| crystal | space group | method | result |
|---|---|---|---|
| Pt3InB | R-3m | r2SCAN | mean Bader charge (Pt) -0.49 e; mean Bader charge (In) 0.97 e; mean Bader charge (B) 0.50 e |
| RbNaFe2Br8 | C2/m | r²SCAN+U+rVV10 | mean Bader charge (Rb) 0.88 e; mean Bader charge (Na) 0.88 e; mean Bader charge (Fe) 1.43 e; mean Bader charge (Br) -0.58 e |
| Sc4O | Pm-3m | r2SCAN | mean Bader charge (Sc) 0.40 e; mean Bader charge (O) -1.61 e |
| La2Ge | P-62m | r2SCAN | mean Bader charge (La) 0.98 e; mean Bader charge (Ge) -1.96 e |
| La2Ag4InGa3 | P-4m2 | r2SCAN | mean Bader charge (La) 1.58 e; mean Bader charge (Ag) -0.69 e; mean Bader charge (In) 0.07 e; mean Bader charge (Ga) -0.15 e |
| La3Au2Zn2Si4 | Immm | r2SCAN | mean Bader charge (La) 1.58 e; mean Bader charge (Au) -1.43 e; mean Bader charge (Zn) -0.01 e; mean Bader charge (Si) -0.47 e |
| C8H8O3S | P2_1/c | r²SCAN+rVV10 | mean Bader charge (C) 0.06 e; mean Bader charge (H) 0.10 e; mean Bader charge (O) -1.32 e; mean Bader charge (S) 2.62 e |
| CaAgAl3 | Cmcm | r2SCAN | mean Bader charge (Ca) 1.39 e; mean Bader charge (Ag) -2.02 e; mean Bader charge (Al) 0.21 e |
| NbPtGa2 | P4/mmm | r2SCAN | mean Bader charge (Nb) 1.05 e; mean Bader charge (Pt) -1.30 e; mean Bader charge (Ga) 0.12 e |
| KBa2CoO4 | I4/mmm | r²SCAN+U | mean Bader charge (K) 0.80 e; mean Bader charge (Ba) 1.54 e; mean Bader charge (Co) 1.30 e; mean Bader charge (O) -1.29 e |
| PtAg6Au5 | Immm | r2SCAN | mean Bader charge (Pt) -0.34 e; mean Bader charge (Ag) 0.23 e; mean Bader charge (Au) -0.20 e |
| lead hexafluorozirconate (PbZrF6) | Cmme | r2SCAN | mean Bader charge (Pb) 1.68 e; mean Bader charge (Zr) 2.90 e; mean Bader charge (F) -0.76 e |
| MgCo2Ga3 | Cmcm | r2SCAN | mean Bader charge (Mg) 1.51 e; mean Bader charge (Co) -0.83 e; mean Bader charge (Ga) 0.05 e |
| Y2PdSn3 | Cm | r2SCAN | mean Bader charge (Y) 1.57 e; mean Bader charge (Pd) -1.13 e; mean Bader charge (Sn) -0.67 e |
| La4RuCl5 | C2/m | r²SCAN+rVV10 | mean Bader charge (La) 1.54 e; mean Bader charge (Ru) -2.13 e; mean Bader charge (Cl) -0.80 e |
| Ti8VSn2 | Immm | r2SCAN | mean Bader charge (Ti) 0.60 e; mean Bader charge (V) -1.15 e; mean Bader charge (Sn) -1.81 e |
| manganese(III) metaphosphate (MnP3O9) | Pccn | r²SCAN+U | mean Bader charge (Mn) 2.02 e; mean Bader charge (P) 3.90 e; mean Bader charge (O) -1.52 e |
| HfVNi2Cu2Al2 | P-4m2 | r2SCAN | mean Bader charge (Hf) 1.49 e; mean Bader charge (V) 1.05 e; mean Bader charge (Ni) -1.50 e; mean Bader charge (Cu) -1.11 e; mean Bader charge (Al) 1.35 e |
| ZnSc2Se4 | Fd-3m | r2SCAN | mean Bader charge (Zn) 0.89 e; mean Bader charge (Sc) 1.81 e; mean Bader charge (Se) -1.13 e |
| LiTlSnSe2 | C2/m | r²SCAN+rVV10 | mean Bader charge (Li) 0.88 e; mean Bader charge (Tl) 0.50 e; mean Bader charge (Sn) 0.80 e; mean Bader charge (Se) -1.09 e |
| LaCuSnS3 | P2_1/m | r2SCAN | mean Bader charge (La) 1.86 e; mean Bader charge (Cu) 0.44 e; mean Bader charge (Sn) 1.11 e; mean Bader charge (S) -1.14 e |
| Mg2InTi3S8 | R-3m | r2SCAN | mean Bader charge (Mg) 1.68 e; mean Bader charge (In) 1.43 e; mean Bader charge (Ti) 1.76 e; mean Bader charge (S) -1.26 e |
| Ir2TaIn | P4/mmm | r2SCAN | mean Bader charge (Ir) -1.11 e; mean Bader charge (Ta) 1.50 e; mean Bader charge (In) 0.73 e |
| Sc4Pd5Au | C2/m | r2SCAN | mean Bader charge (Sc) 1.63 e; mean Bader charge (Pd) -1.08 e; mean Bader charge (Au) -1.11 e |
| K2NbOF5 | I4 | r2SCAN | mean Bader charge (K) 0.91 e; mean Bader charge (Nb) 2.98 e; mean Bader charge (O) -1.08 e; mean Bader charge (F) -0.74 e |
| HfZrSi2 | P2_1/m | r2SCAN | mean Bader charge (Hf) 1.36 e; mean Bader charge (Zr) 1.35 e; mean Bader charge (Si) -1.35 e |
| Sc6NiRu5 | Immm | r2SCAN | mean Bader charge (Sc) 1.48 e; mean Bader charge (Ni) -1.14 e; mean Bader charge (Ru) -1.55 e |
| Nb5Si2P | I4/mcm | r2SCAN | mean Bader charge (Nb) 0.79 e; mean Bader charge (Si) -1.18 e; mean Bader charge (P) -1.58 e |
| C16H18BrNO4 | P2_1 | r²SCAN+rVV10 | mean Bader charge (C) 0.14 e; mean Bader charge (H) 0.06 e; mean Bader charge (O) -0.85 e; mean Bader charge (N) 0.36 e; mean Bader charge (Br) -0.12 e |
| La2AgBi4 | P-4m2 | r²SCAN+rVV10 | mean Bader charge (La) 1.48 e; mean Bader charge (Ag) -0.48 e; mean Bader charge (Bi) -0.62 e |
| Pd4AuB | C2/c | r2SCAN | mean Bader charge (Pd) -0.05 e; mean Bader charge (Au) -0.17 e; mean Bader charge (B) 0.36 e |
| Ti4Rh4Pt5 | I4/m | r2SCAN | mean Bader charge (Ti) 1.58 e; mean Bader charge (Rh) -0.54 e; mean Bader charge (Pt) -0.84 e |